Simulation summary

Q: What does PBEsol+U+V (U and V by linear response) give for tetragonal LiMnAs (P4/nmm, #129) (element: Mn)?
A: The energy gap at the PBEsol+U+V level is 1.15 eV.